Simulation summary

Crystal	Space group	Method	P_sp [μC/cm2]	Upper limit of the energy barrier to polarisation reversal [meV atom⁻¹]	Upper bound on the polar well depth [meV atom⁻¹]	E_nonpolar − E_polar [meV atom⁻¹]
Ba3 Gd4 O9	No. 146	r²SCAN	4.1	0.0	0.0	0.0